Simulation summary

Q: What does r2SCAN meta-GGA give for FeCo6Pt12 in R-3?
A: The electronic density of states N(EF) with SO coupling is 0.81 per eV per atom and the cohesive energy including spin-orbit coupling is 5.08 eV per atom.